Calculated properties

Within r2SCAN, In3AlO6 [R-3] is found to have a root-mean-square displacement of indium along the c axis at 298 K of 0.063 Å, an rms vibrational amplitude of indium in a direction perpendicular to c at 298 K of 0.060 Å, a root-mean-square displacement of aluminum along the c axis at 298 K of 0.064 Å, an rms vibrational amplitude of aluminum in a direction perpendicular to c at 298 K of 0.062 Å, a root-mean-square displacement of oxygen along the c axis at 298 K of 0.073 Å and an rms vibrational amplitude of oxygen in a direction perpendicular to c at 298 K of 0.070 Å.

TiRh₆Al₅ intermetallic [Cmmm] was studied in r2SCAN, where its ρ × λ (worst axis) equals 20.9 ×10⁻¹⁶ Ω m².

AgAlSi₃O₈ [P1̄] (300 K) was studied in r2SCAN, where its lattice thermal conductivity κL equals 1.5 W m-1 K-1, its monoisotopic lattice thermal conductivity equals 1.5 W m-1 K-1, its lattice thermal conductivity at a grain size of 100 nm equals 1.5 W m-1 K-1, its lattice thermal diffusivity equals 0.73 mm²/s and its ρc_v equals 2.03 MJ/(m³ K).

Within r2SCAN, Cs₃(NH₃)₄H₃ [I4̄3d] is found to have a Cs 5p orbital occupancy per atom of 6.0, an occupied Cs 5p band center relative to the valence band maximum of -7.85 eV, a N 2p orbital occupancy per atom of 4.4, an occupied N 2p band center relative to the valence band maximum of -4.89 eV, a H 1s orbital occupancy per atom of 0.7 and an occupied H 1s band center relative to the valence band maximum of -3.83 eV.

ZrCu₂Ga intermetallic [Fm3̄m] was studied in LDA, where its lowest ω_opt(Γ) (< 0 if imaginary) equals 140.8 cm-1.

Within HSE06, Sr₄N₂Te [Cmcm] is found to have a calculated Eg^dir of 1.36 eV, a calculated energy gap including spin-orbit interaction of 1.04 eV and a calculated lowest direct bandgap including spin-orbit interaction of 1.35 eV.

Within r2SCAN, AuGe₂SiP₄ [Fmm2] is found to have a formation energy of -0.04 eV/atom.

Within HSE06, Ba₄InNb₃O₁₂ (barium indium niobium oxide) [Im3̄m] is found to have a maximum magnitude of the atomic-sphere moment μ(Nb) of 0.38 Bohr magnetons.

SnPtS4 [P3m1] was studied in rev-vdW-DF2, where its c13 equals 18.70 GPa, its c33 equals 33.11 GPa, its c44 equals 11.69 GPa and its ν_VRH equals 0.252.

Within r2SCAN, Ba₂SiO₄ [P2₁/m] (biaxially strained by -3.6% in the (100) plane) is found to have an average electron effective mass of 1.04 mₑ.

Within r2SCAN, RhIr₂InB (rhodium iridium indium boride) [P4/mmm] is found to have an unscreened Drude plasma energy of 3.68 eV, a smallest principal value of unscreened ħω_p of 3.57 eV, an energy of the lowest plasmon mode of 18.70 eV, a solar absorptivity of the opaque material of 47 %, a T_lum (film thickness 10 nm) of 17 % and a spectral extent of optical hyperbolicity of 0.00 eV.

ScTi2Nb [P4/mmm] was studied in r2SCAN, where its 11 component of the elastic stiffness tensor in Voigt notation equals 139 GPa, its 12 component of the elastic stiffness tensor in Voigt notation equals 70.8 GPa, its 13 component of the elastic stiffness tensor in Voigt notation equals 74.3 GPa, its 33 component of the elastic stiffness tensor in Voigt notation equals 100 GPa, its 44 component of the elastic stiffness tensor in Voigt notation equals 29.1 GPa and its 66 component of the elastic stiffness tensor in Voigt notation equals 41.3 GPa.

K₂SmBiSe₄ (potassium samarium bismuth selenide) [P2/m] was studied in r2SCAN+rVV10 shifted to the HSE06 gap, where its refractive index (589 nm, nearly ⊥ ab plane) equals 2.65, its refractive index at 589 nm for light polarized at 5° to a equals 2.97 and its index of refraction along b at a wavelength of 589 nm equals 3.02.

ZnHOF [R3m] (started as Cm) was studied in SOGGA11, where its lowest ω_opt(Γ) (< 0 if imaginary) equals 149.0 cm-1, its one-third of the trace of the high-frequency dielectric tensor equals 2.371, its long-wavelength index of refraction (isotropic average) equals 1.540 and its optical birefringence (extraordinary minus ordinary) equals -0.113.

Within r2SCAN with HSE06 band edges, the Si vacancy (V_Si) in cuspidine (Ca₄Si₂O₇F₂) (4e site (0.23, 0.19, 0.63)) is found to have a charge-state transition level (-2/0) referenced to the VBM of 3.29 eV, a charge-state transition level (-2/0) under the CBM of 3.17 eV, a charge-state transition level (-4/-2) referenced to the VBM of 4.45 eV and a charge-state transition level (-4/-2) under the CBM of 2.01 eV.

Within r2SCAN+U, ganomalite (Ca₅Pb₉MnSi₉O₃₃) is found to have a formation energy of -2.67 eV/atom.